Simulation summary

P-type conduction in CuBe₂GaTe₄ (I4̄2m) was studied in r2SCAN + spin-orbit coupling (remark: The undoped crystal's own electrons and holes change the coefficient by 10 μV/K or more up to 10¹⁸ per cm³ at 900 K, and the second set's often at heavier doping and lower temperature too. Those values hang on the gap, and on giving electrons and holes the same relaxation time. r2SCAN usually makes a gap too narrow. HSE06 gives these bands a gap of 1.37 eV), where its Seebeck coefficient S at T = 600 K and doping concentration 1e+18 cm⁻³ equals 519 μV K⁻¹, its Seebeck coefficient S at T = 600 K and doping concentration 1e+19 cm⁻³ equals 329 μV K⁻¹, its Seebeck coefficient S at T = 600 K and doping concentration 1e+20 cm⁻³ equals 172 μV K⁻¹ and its Seebeck coefficient S at T = 600 K and doping concentration 1e+21 cm⁻³ equals 68 μV K⁻¹. Within DFT-HSE06, p-type conduction in HoMgIn (P6̄2m) is found to have a Seebeck coefficient S at T = 600 K and doping concentration 1e+18 cm⁻³ of -22 μV K⁻¹, a Seebeck coefficient S at T = 600 K and doping concentration 1e+19 cm⁻³ of -22 μV K⁻¹, a Seebeck coefficient S at T = 600 K and doping concentration 1e+20 cm⁻³ of -21 μV K⁻¹ and a Seebeck coefficient S at T = 600 K and doping concentration 1e+21 cm⁻³ of 21 μV K⁻¹. Conduction electrons in Rb₄CaBr₆ (R3̄c) was studied in r2SCAN + spin-orbit coupling, where its Seebeck coefficient S at T = 600 K and doping concentration 1e+18 cm⁻³ equals -459 μV K⁻¹, its Seebeck coefficient S at T = 600 K and doping concentration 1e+19 cm⁻³ equals -264 μV K⁻¹ and its Seebeck coefficient S at T = 600 K and doping concentration 1e+20 cm⁻³ equals -100 μV K⁻¹. Holes in SrWON2 (P1) was studied in r2SCAN + spin-orbit coupling (remark: The undoped crystal's own electrons and holes change the coefficient by 10 μV/K or more up to 10¹⁹ per cm³ at 900 K, and the second set's often at heavier doping and lower temperature too. Those values hang on the gap, and on giving electrons and holes the same relaxation time. r2SCAN usually makes a gap too narrow. HSE06 gives these bands a gap of 1.41 eV), where its Seebeck coefficient S at T = 600 K and doping concentration 1e+18 cm⁻³ equals 672 μV K⁻¹, its Seebeck coefficient S at T = 600 K and doping concentration 1e+19 cm⁻³ equals 481 μV K⁻¹, its Seebeck coefficient S at T = 600 K and doping concentration 1e+20 cm⁻³ equals 284 μV K⁻¹ and its Seebeck coefficient S at T = 600 K and doping concentration 1e+21 cm⁻³ equals 97 μV K⁻¹. Electrons in AgBSe2 (C2/c) was studied in r2SCAN + spin-orbit coupling, where its Seebeck coefficient S at T = 600 K and doping concentration 1e+18 cm⁻³ equals -658 μV K⁻¹, its Seebeck coefficient S at T = 600 K and doping concentration 1e+19 cm⁻³ equals -460 μV K⁻¹, its Seebeck coefficient S at T = 600 K and doping concentration 1e+20 cm⁻³ equals -267 μV K⁻¹ and its Seebeck coefficient S at T = 600 K and doping concentration 1e+21 cm⁻³ equals -109 μV K⁻¹. Within r2SCAN + spin-orbit coupling, p-type conduction in Sr₂InTaO₆ (I4/m) is found to have a Seebeck coefficient S at T = 600 K and doping concentration 1e+18 cm⁻³ of 852 μV K⁻¹, a Seebeck coefficient S at T = 600 K and doping concentration 1e+19 cm⁻³ of 654 μV K⁻¹, a Seebeck coefficient S at T = 600 K and doping concentration 1e+20 cm⁻³ of 456 μV K⁻¹ and a Seebeck coefficient S at T = 600 K and doping concentration 1e+21 cm⁻³ of 260 μV K⁻¹. Electrons in CdGaON (Pca21) was studied in HSE06 + spin-orbit coupling, where its Seebeck coefficient S at T = 600 K and doping concentration 1e+18 cm⁻³ equals -374 μV K⁻¹, its Seebeck coefficient S at T = 600 K and doping concentration 1e+19 cm⁻³ equals -188 μV K⁻¹ and its Seebeck coefficient S at T = 600 K and doping concentration 1e+20 cm⁻³ equals -61 μV K⁻¹. Electrons in Cs3CdBr5 (I4/mcm) was studied in r2SCAN + spin-orbit coupling, where its Seebeck coefficient S at T = 600 K and doping concentration 1e+18 cm⁻³ equals -497 μV K⁻¹, its Seebeck coefficient S at T = 600 K and doping concentration 1e+19 cm⁻³ equals -301 μV K⁻¹ and its Seebeck coefficient S at T = 600 K and doping concentration 1e+20 cm⁻³ equals -128 μV K⁻¹. Conduction electrons in stannite CuZn₂GaSe₄ was studied in HSE06 + spin-orbit coupling, where its Seebeck coefficient S at T = 600 K and doping concentration 1e+18 cm⁻³ equals -324 μV K⁻¹, its Seebeck coefficient S at T = 600 K and doping concentration 1e+19 cm⁻³ equals -146 μV K⁻¹ and its Seebeck coefficient S at T = 600 K and doping concentration 1e+20 cm⁻³ equals -45 μV K⁻¹. Conduction electrons in Ba(BF₄)₂ (C2/m) was studied in r2SCAN + spin-orbit coupling, where its Seebeck coefficient S at T = 600 K and doping concentration 1e+18 cm⁻³ equals -600 μV K⁻¹, its Seebeck coefficient S at T = 600 K and doping concentration 1e+19 cm⁻³ equals -403 μV K⁻¹, its Seebeck coefficient S at T = 600 K and doping concentration 1e+20 cm⁻³ equals -216 μV K⁻¹ and its Seebeck coefficient S at T = 600 K and doping concentration 1e+21 cm⁻³ equals -87 μV K⁻¹. Within r2SCAN + spin-orbit coupling, p-type conduction in NaAl(CO₃)(OH)₂ (Imma) (remark: The holes are so heavy that they may hop rather than move in bands, which the calculation assumes) is found to have a Seebeck coefficient S at T = 600 K and doping concentration 1e+18 cm⁻³ of 813 μV K⁻¹, a Seebeck coefficient S at T = 600 K and doping concentration 1e+19 cm⁻³ of 615 μV K⁻¹, a Seebeck coefficient S at T = 600 K and doping concentration 1e+20 cm⁻³ of 416 μV K⁻¹ and a Seebeck coefficient S at T = 600 K and doping concentration 1e+21 cm⁻³ of 216 μV K⁻¹. Within HSE06 + spin-orbit coupling, holes in Sr2Nb2O7 (C2/m) is found to have a Seebeck coefficient S at T = 600 K and doping concentration 1e+18 cm⁻³ of 738 μV K⁻¹, a Seebeck coefficient S at T = 600 K and doping concentration 1e+19 cm⁻³ of 540 μV K⁻¹, a Seebeck coefficient S at T = 600 K and doping concentration 1e+20 cm⁻³ of 345 μV K⁻¹ and a Seebeck coefficient S at T = 600 K and doping concentration 1e+21 cm⁻³ of 171 μV K⁻¹. Within r2SCAN + spin-orbit coupling, electrons in Ag2CdSiO4 (I-4) (remark: The undoped crystal's own electrons and holes change the coefficient by 10 μV/K or more up to 10¹⁹ per cm³ at 600 K and up to 10¹⁹ at 900 K, and the second set's often at heavier doping and lower temperature too. Those values hang on the gap, and on giving electrons and holes the same relaxation time. r2SCAN usually makes a gap too narrow. HSE06 gives these bands a gap of 1.24 eV) is found to have a Seebeck coefficient S at T = 600 K and doping concentration 1e+18 cm⁻³ of -185 μV K⁻¹, a Seebeck coefficient S at T = 600 K and doping concentration 1e+19 cm⁻³ of -222 μV K⁻¹ and a Seebeck coefficient S at T = 600 K and doping concentration 1e+20 cm⁻³ of -95 μV K⁻¹. P-type conduction in KY₂CuS₄ (Cmcm) was studied in r2SCAN + spin-orbit coupling (remark: The undoped crystal's own electrons and holes change the coefficient by 10 μV/K or more up to 10¹⁸ per cm³ at 900 K, and the second set's often at heavier doping and lower temperature too. Those values hang on the gap, and on giving electrons and holes the same relaxation time. r2SCAN usually makes a gap too narrow), where its Seebeck coefficient S at T = 600 K and doping concentration 1e+18 cm⁻³ equals 654 μV K⁻¹, its Seebeck coefficient S at T = 600 K and doping concentration 1e+19 cm⁻³ equals 456 μV K⁻¹, its Seebeck coefficient S at T = 600 K and doping concentration 1e+20 cm⁻³ equals 266 μV K⁻¹ and its Seebeck coefficient S at T = 600 K and doping concentration 1e+21 cm⁻³ equals 122 μV K⁻¹. P-type conduction in Cu₂HgGeTeS₃ (Cm) was studied in r2SCAN + spin-orbit coupling (remark: The undoped crystal's own electrons and holes change the coefficient by 10 μV/K or more up to 10¹⁸ per cm³ at 300 K, up to 10¹⁹ at 600 K and up to 10²⁰ at 900 K, and the second set's often at heavier doping and lower temperature too. Those values, of which some even have their sign reversed, hang on the gap, and on giving electrons and holes the same relaxation time. r2SCAN usually makes a gap too narrow. HSE06 gives these bands a gap of 0.80 eV), where its Seebeck coefficient S at T = 600 K and doping concentration 1e+18 cm⁻³ equals -107 μV K⁻¹, its Seebeck coefficient S at T = 600 K and doping concentration 1e+19 cm⁻³ equals 184 μV K⁻¹, its Seebeck coefficient S at T = 600 K and doping concentration 1e+20 cm⁻³ equals 290 μV K⁻¹ and its Seebeck coefficient S at T = 600 K and doping concentration 1e+21 cm⁻³ equals 129 μV K⁻¹. Within HSE06 + spin-orbit coupling, p-type conduction in AuInTe₂ (I4̄2m) is found to have a Seebeck coefficient S at T = 600 K and doping concentration 1e+18 cm⁻³ of 666 μV K⁻¹, a Seebeck coefficient S at T = 600 K and doping concentration 1e+19 cm⁻³ of 467 μV K⁻¹, a Seebeck coefficient S at T = 600 K and doping concentration 1e+20 cm⁻³ of 272 μV K⁻¹ and a Seebeck coefficient S at T = 600 K and doping concentration 1e+21 cm⁻³ of 104 μV K⁻¹. Conduction electrons in NaGeTaO₅ (C2/c) was studied in r2SCAN + spin-orbit coupling, where its Seebeck coefficient S at T = 600 K and doping concentration 1e+18 cm⁻³ equals -569 μV K⁻¹, its Seebeck coefficient S at T = 600 K and doping concentration 1e+19 cm⁻³ equals -372 μV K⁻¹, its Seebeck coefficient S at T = 600 K and doping concentration 1e+20 cm⁻³ equals -191 μV K⁻¹ and its Seebeck coefficient S at T = 600 K and doping concentration 1e+21 cm⁻³ equals -84 μV K⁻¹. Holes in WMoSe4 (P-6m2) was studied in HSE06 + spin-orbit coupling, where its Seebeck coefficient S at T = 600 K and doping concentration 1e+18 cm⁻³ equals 572 μV K⁻¹, its Seebeck coefficient S at T = 600 K and doping concentration 1e+19 cm⁻³ equals 375 μV K⁻¹, its Seebeck coefficient S at T = 600 K and doping concentration 1e+20 cm⁻³ equals 187 μV K⁻¹ and its Seebeck coefficient S at T = 600 K and doping concentration 1e+21 cm⁻³ equals 52 μV K⁻¹. P-type conduction in CdP₄ (P2₁/c) was studied in r2SCAN + spin-orbit coupling (remark: The undoped crystal's own electrons and holes change the coefficient by 10 μV/K or more up to 10¹⁹ per cm³ at 900 K, and the second set's often at heavier doping and lower temperature too. Those values hang on the gap, and on giving electrons and holes the same relaxation time. r2SCAN usually makes a gap too narrow. HSE06 gives these bands a gap of 1.03 eV), where its Seebeck coefficient S at T = 600 K and doping concentration 1e+18 cm⁻³ equals 485 μV K⁻¹, its Seebeck coefficient S at T = 600 K and doping concentration 1e+19 cm⁻³ equals 305 μV K⁻¹, its Seebeck coefficient S at T = 600 K and doping concentration 1e+20 cm⁻³ equals 178 μV K⁻¹ and its Seebeck coefficient S at T = 600 K and doping concentration 1e+21 cm⁻³ equals 70 μV K⁻¹. P-type conduction in Ag₂CdSiSeS₃ (Cm) was studied in r2SCAN + spin-orbit coupling (remark: The undoped crystal's own electrons and holes change the coefficient by 10 μV/K or more up to 10¹⁸ per cm³ at 900 K, and the second set's often at heavier doping and lower temperature too. Those values hang on the gap, and on giving electrons and holes the same relaxation time. r2SCAN usually makes a gap too narrow. HSE06 gives these bands a gap of 1.85 eV), where its Seebeck coefficient S at T = 600 K and doping concentration 1e+18 cm⁻³ equals 671 μV K⁻¹, its Seebeck coefficient S at T = 600 K and doping concentration 1e+19 cm⁻³ equals 472 μV K⁻¹, its Seebeck coefficient S at T = 600 K and doping concentration 1e+20 cm⁻³ equals 276 μV K⁻¹ and its Seebeck coefficient S at T = 600 K and doping concentration 1e+21 cm⁻³ equals 108 μV K⁻¹. P-type conduction in Sb₂Se₃ (P2₁/m) was studied in r2SCAN + spin-orbit coupling (remark: The undoped crystal's own electrons and holes change the coefficient by 10 μV/K or more up to 10¹⁸ per cm³ at 600 K and up to 10¹⁹ at 900 K, and the second set's often at heavier doping and lower temperature too. Those values hang on the gap, and on giving electrons and holes the same relaxation time. r2SCAN usually makes a gap too narrow. HSE06 gives these bands a gap of 0.42 eV), where its Seebeck coefficient S at T = 600 K and doping concentration 1e+18 cm⁻³ equals 179 μV K⁻¹, its Seebeck coefficient S at T = 600 K and doping concentration 1e+19 cm⁻³ equals 234 μV K⁻¹, its Seebeck coefficient S at T = 600 K and doping concentration 1e+20 cm⁻³ equals 87 μV K⁻¹ and its Seebeck coefficient S at T = 600 K and doping concentration 1e+21 cm⁻³ equals 79 μV K⁻¹. Conduction electrons in Ti₂FePtSb₂ (I4̄2d) was studied in r2SCAN + spin-orbit coupling (remark: The undoped crystal's own electrons and holes change the coefficient by 10 μV/K or more up to 10¹⁹ per cm³ at 900 K, and the second set's often at heavier doping and lower temperature too. Those values hang on the gap, and on giving electrons and holes the same relaxation time. HSE06 gives these bands a gap of 1.55 eV), where its Seebeck coefficient S at T = 600 K and doping concentration 1e+18 cm⁻³ equals -682 μV K⁻¹, its Seebeck coefficient S at T = 600 K and doping concentration 1e+19 cm⁻³ equals -484 μV K⁻¹, its Seebeck coefficient S at T = 600 K and doping concentration 1e+20 cm⁻³ equals -292 μV K⁻¹ and its Seebeck coefficient S at T = 600 K and doping concentration 1e+21 cm⁻³ equals -142 μV K⁻¹. Within HSE06 + spin-orbit coupling, conduction electrons in InAsTe₃ (P2₁/m) is found to have a Seebeck coefficient S at T = 600 K and doping concentration 1e+18 cm⁻³ of -65 μV K⁻¹, a Seebeck coefficient S at T = 600 K and doping concentration 1e+19 cm⁻³ of -100 μV K⁻¹ and a Seebeck coefficient S at T = 600 K and doping concentration 1e+20 cm⁻³ of -107 μV K⁻¹. Within DFT-HSE06, p-type conduction in CsHoS₂ (R3̄m) is found to have a Seebeck coefficient S at T = 600 K and doping concentration 1e+18 cm⁻³ of 674 μV K⁻¹, a Seebeck coefficient S at T = 600 K and doping concentration 1e+19 cm⁻³ of 477 μV K⁻¹, a Seebeck coefficient S at T = 600 K and doping concentration 1e+20 cm⁻³ of 284 μV K⁻¹ and a Seebeck coefficient S at T = 600 K and doping concentration 1e+21 cm⁻³ of 130 μV K⁻¹. Within r2SCAN + spin-orbit coupling, conduction electrons in La₆ZnGe₂S₁₄ (P3) is found to have a Seebeck coefficient S at T = 600 K and doping concentration 1e+18 cm⁻³ of -648 μV K⁻¹, a Seebeck coefficient S at T = 600 K and doping concentration 1e+19 cm⁻³ of -451 μV K⁻¹, a Seebeck coefficient S at T = 600 K and doping concentration 1e+20 cm⁻³ of -257 μV K⁻¹ and a Seebeck coefficient S at T = 600 K and doping concentration 1e+21 cm⁻³ of -86 μV K⁻¹. P-type conduction in Sr₂PtO₃ (Immm) was studied in HSE06 + spin-orbit coupling, where its Seebeck coefficient S at T = 600 K and doping concentration 1e+18 cm⁻³ equals 770 μV K⁻¹, its Seebeck coefficient S at T = 600 K and doping concentration 1e+19 cm⁻³ equals 571 μV K⁻¹, its Seebeck coefficient S at T = 600 K and doping concentration 1e+20 cm⁻³ equals 373 μV K⁻¹ and its Seebeck coefficient S at T = 600 K and doping concentration 1e+21 cm⁻³ equals 172 μV K⁻¹. Within r2SCAN + spin-orbit coupling, electrons in Ag2SeO4 (Fddd) (remark: The undoped crystal's own electrons and holes change the coefficient by 10 μV/K or more up to 10¹⁸ per cm³ at 900 K, and the second set's often at heavier doping and lower temperature too. Those values hang on the gap, and on giving electrons and holes the same relaxation time. r2SCAN usually makes a gap too narrow. HSE06 gives these bands a gap of 2.16 eV) is found to have a Seebeck coefficient S at T = 600 K and doping concentration 1e+18 cm⁻³ of -454 μV K⁻¹, a Seebeck coefficient S at T = 600 K and doping concentration 1e+19 cm⁻³ of -260 μV K⁻¹ and a Seebeck coefficient S at T = 600 K and doping concentration 1e+20 cm⁻³ of -98 μV K⁻¹. Conduction electrons in RbSb₂ (C2/m) was studied in HSE06 + spin-orbit coupling, where its Seebeck coefficient S at T = 600 K and doping concentration 1e+18 cm⁻³ equals -599 μV K⁻¹, its Seebeck coefficient S at T = 600 K and doping concentration 1e+19 cm⁻³ equals -404 μV K⁻¹, its Seebeck coefficient S at T = 600 K and doping concentration 1e+20 cm⁻³ equals -225 μV K⁻¹ and its Seebeck coefficient S at T = 600 K and doping concentration 1e+21 cm⁻³ equals -91 μV K⁻¹. Holes in Li2O2 (Pnma) was studied in r2SCAN + spin-orbit coupling, where its Seebeck coefficient S at T = 600 K and doping concentration 1e+18 cm⁻³ equals 761 μV K⁻¹, its Seebeck coefficient S at T = 600 K and doping concentration 1e+19 cm⁻³ equals 563 μV K⁻¹, its Seebeck coefficient S at T = 600 K and doping concentration 1e+20 cm⁻³ equals 367 μV K⁻¹ and its Seebeck coefficient S at T = 600 K and doping concentration 1e+21 cm⁻³ equals 182 μV K⁻¹. P-type conduction in 1T-HfS₂ (P3̄m1) was studied in HSE06 + spin-orbit coupling, where its Seebeck coefficient S at T = 600 K and doping concentration 1e+18 cm⁻³ equals 652 μV K⁻¹, its Seebeck coefficient S at T = 600 K and doping concentration 1e+19 cm⁻³ equals 453 μV K⁻¹, its Seebeck coefficient S at T = 600 K and doping concentration 1e+20 cm⁻³ equals 258 μV K⁻¹ and its Seebeck coefficient S at T = 600 K and doping concentration 1e+21 cm⁻³ equals 93 μV K⁻¹. P-type conduction in Ba₂SrTe₃ (P3̄m1) was studied in r2SCAN + spin-orbit coupling, where its Seebeck coefficient S at T = 600 K and doping concentration 1e+18 cm⁻³ equals 569 μV K⁻¹, its Seebeck coefficient S at T = 600 K and doping concentration 1e+19 cm⁻³ equals 372 μV K⁻¹, its Seebeck coefficient S at T = 600 K and doping concentration 1e+20 cm⁻³ equals 186 μV K⁻¹ and its Seebeck coefficient S at T = 600 K and doping concentration 1e+21 cm⁻³ equals 61 μV K⁻¹. P-type conduction in RbAlF₄ (P4/mbm) was studied in HSE06 + spin-orbit coupling, where its Seebeck coefficient S at T = 600 K and doping concentration 1e+18 cm⁻³ equals 861 μV K⁻¹, its Seebeck coefficient S at T = 600 K and doping concentration 1e+19 cm⁻³ equals 662 μV K⁻¹, its Seebeck coefficient S at T = 600 K and doping concentration 1e+20 cm⁻³ equals 464 μV K⁻¹ and its Seebeck coefficient S at T = 600 K and doping concentration 1e+21 cm⁻³ equals 268 μV K⁻¹.